DFT results

crystal	symmetry	system	method	remark	result
In2RhLa	Cmcm, orthorhombic	(010) surface, top layer La, then 2 In	r²SCAN	-	Δz of surface La (positive away from the slab center) -0.25 angstrom
Li2GeMoN4	I-4, tetragonal	-	MACE-MPA-0 (machine-learned potential)	-	Voigt–Reuss–Hill shear modulus 41.31 GPa; Hill Young's modulus EH 104.8 GPa; C11 101.8 GPa; C12 43.19 GPa; C13 69.24 GPa; C33 137.1 GPa
RuFeMg2O6	R3, rhombohedral	-	r2SCAN+U	-	elastic constant C15 5.4 GPa
AgBa2Si3	Fddd, orthorhombic	hole carriers	r2SCAN + SOC	The undoped crystal's own electrons and holes change the coefficient by 10 μV/K or more up to 10¹⁹ per cm³ at 300 K, up to 10²⁰ at 600 K and up to 10²¹ at 900 K, and the second set's often at heavier doping and lower temperature too. Those values, of which some even have their sign reversed, hang on the gap, and on giving electrons and holes the same relaxation time. r2SCAN usually makes a gap too narrow	S (300 K, doping 1e+18 cm⁻³) 13 uV/K; S (300 K, doping 1e+19 cm⁻³) 132 uV/K; S (300 K, doping 1e+20 cm⁻³) 221 uV/K; S (300 K, doping 1e+21 cm⁻³) 59 uV/K
Rb3HoB2O6	P-3m1, trigonal	-	r²SCAN	4f levels left out	hull distance 0.0 meV atom⁻¹; ρ_calc 4.68 g/cm³
AlMo2W	Ama2, orthorhombic	(010) surface, top layer a half-occupied layer of Al, then WMo	r²SCAN	-	Δz of surface Al (positive away from the slab center) -0.09 angstrom
In2MgBa	R-3m, rhombohedral	-	r²SCAN	-	ħω_p (intraband, unscreened) 3.14 eV; lowest principal unscreened plasma frequency 2.78 eV; lowest-energy plasmon 9.73 eV; Q_LSP (−ε′/ε″) at 633 nm 0.35; αs (opaque sample) 44 %; T_vis of a 10 nm film 29 %
Ca0.9Sr0.1MoO4	I4_1/a, tetragonal	substitutionally disordered alloy	HSE	-	calculated Eg 4.92 eV
Sn5AuSe4	I4/mmm, tetragonal	-	r2SCAN+rVV10	-	N(EF) 0.21 per eV per atom
Na3PaI6Br2	C2/m	-	r2SCAN+rVV10	-	average Bader volume of Na 10.3 Å^3; average Bader volume of Pa 20.9 Å^3; average Bader volume of I 51.8 Å^3; average Bader volume of Br 46.8 Å^3
Ba2SiSe4	P2_1/m, monoclinic	-	r2SCAN+rVV10	-	vibrational free energy at 50 K 27 meV atom⁻¹; vibrational free energy at 100 K 20 meV atom⁻¹; vibrational free energy at 200 K -6 meV atom⁻¹; vibrational free energy at 298 K -43 meV atom⁻¹; vibrational free energy at 600 K -199 meV atom⁻¹; vibrational free energy at 1000 K -465 meV atom⁻¹
SnHgCu2Se3S	Cm, monoclinic	-	r2SCAN + SOC	The undoped crystal's own electrons and holes change the coefficient by 10 μV/K or more up to 10¹⁹ per cm³ at 300 K, up to 10²⁰ at 600 K and up to 10²⁰ at 900 K, and the second set's often at heavier doping and lower temperature too. Those values, of which some even have their sign reversed, hang on the gap, and on giving electrons and holes the same relaxation time. r2SCAN can close a real gap. HSE06 gives these bands a gap of 0.40 eV	thermopower S (undoped, T = 300 K) -57 uV/K; thermopower S (undoped, T = 600 K) -53 uV/K; thermopower S (undoped, T = 900 K) -64 uV/K
Zn5Sr6	Immm, orthorhombic	-	r²SCAN	-	shear modulus μ 16.0 GPa; Young's modulus 39.2 GPa; Poisson's ratio 0.23; ρ_calc 4.02 g/cm³; bulk modulus B 24.2 GPa; universal anisotropy index A^U 0.08
ZnCdMg2S4	I-42m, tetragonal	conduction-band electrons	r2SCAN + SOC	-	S (900 K, doping 1e+18 cm⁻³) -455 uV/K; S (900 K, doping 1e+19 cm⁻³) -262 uV/K; S (900 K, doping 1e+20 cm⁻³) -101 uV/K
NiCo2Fe5	P4_2/mmc, tetragonal	-	SevenNet-0 (machine-learned potential)	-	heat of formation -0.06 eV/atom
Mg3Pd3Au2	Pmmm	-	r²SCAN	-	Pd 4d orbital occupancy per atom 9.6; mean energy of the filled palladium 4d states measured from the Fermi level -2.85 eV; Au 5d orbital occupancy per atom 9.8; mean energy of the filled gold 5d states measured from the Fermi level -4.99 eV
Tl2MnCrS4	Fddd	-	r2SCAN + SOC	-	Cr orbital moment for magnetization along the c axis -0.016 μ_B
YAg(110)/bcc W(110)	-	-	r2SCAN+rVV10	-	work of separation 3.36 J m-2; closest atomic contact across the interface 2.87 angstrom; contact potential difference V_CPD -1.61 eV
CdZn4Te4S	Imm2	-	r2SCAN and r2SCAN+rVV10	-	refractive index na (E ∥ a) 2.727; index of refraction for b-polarized light 2.703; refractive index nc (E ∥ c) 2.728
VLaOS2	C2/m, monoclinic	-	r²SCAN	-	hull distance 3 meV atom⁻¹; E_coh 5.84 eV/atom; ρ_calc 5.09 g/cm³
Zn5Au	P-62m, hexagonal	under 5 GPa	PET-OMAD-S (machine-learned potential)	-	lowest ω_opt(Γ) (< 0 if imaginary) 87.52 cm⁻¹
Im-3m Ta(100) on F-43m BN(110)	-	-	r2SCAN+rVV10	-	closest atomic contact across the interface 2.09 angstrom; interface dipole -1.28 eV
W2ScAuN4	R-3m, rhombohedral	-	r²SCAN	-	ρ_calc 12.26 g/cm³; E_coh 6.12 eV/atom; electronic density of states at the Fermi level N(EF) 0.23 per eV per atom
RhScMgO4	Imma, orthorhombic	-	r²SCAN	-	volume per atom 11.4 Å³/atom
Cs5CBr4	P-1, triclinic	-	diffusion Monte Carlo on cohesion (with LDA's fixed nodes)	-	DMC atomization energy per atom 3.31 eV/atom
Ba3Cu2Al2F16	P21	-	r2SCAN shifted to the HSE06 gap	-	principal refractive index at 589 nm (21° from a) 1.47; refractive index nb at 589 nm 1.48; principal refractive index at 589 nm (axis inclined 28° to c) 1.48
In3Tm	Pm-3m, cubic	-	r²SCAN	-	Tm-site Vzz 0.00 ×10²¹ V/m²; In-site Vzz 11.8 ×10²¹ V/m²; quadrupole asymmetry parameter for indium 0.00; In quadrupolar coupling magnitude 221 MHz; highest-frequency In NQR line 36.9 MHz
AlSc2F9	P-3m1, trigonal	-	r²SCAN	-	shear modulus μ 51.5 GPa; Young's modulus 133 GPa; Poisson's ratio 0.30; ρ_calc 2.72 g/cm³; bulk modulus B 109 GPa; universal anisotropy index A^U 3.7
Mn7O12	Im-3	-	r2SCAN+U	-	real part of the dielectric function at 633 nm 6.5; imaginary permittivity ε″ at 633 nm 4.4
CuCaSrSb2	Cmc2_1, orthorhombic	-	r2SCAN+rVV10	-	shear modulus μ 22.1 GPa; Young's modulus 56.7 GPa; Poisson's ratio 0.28; ρ_calc 5.13 g/cm³; bulk modulus B 40.3 GPa; universal anisotropy index A^U 1.3
Ag2F(10-10)/ZnGa2Te4(100)	-	-	r2SCAN+rVV10	this method failed a lab check: work of separation	work of separation 0.493 J m-2
Na2CeVF8	P2/m	-	r2SCAN+U shifted to the HSE06 gap	-	principal refractive index at 589 nm (axis inclined 38° to c) 1.46; refractive index nb at 589 nm 1.50; principal refractive index at 589 nm (41° from a) 1.52